Calculated properties

* Gd₂CoGa₈ (space group P4/mmm): r²SCAN quadrupole coupling size (Co) 10.1 MHz, highest NQR line (Co) 2.14 MHz
* paradamite (Zn₂(AsO₄)(OH)): r²SCAN quadrupole coupling size (As) 19.6 MHz, highest NQR line (As) 10.5 MHz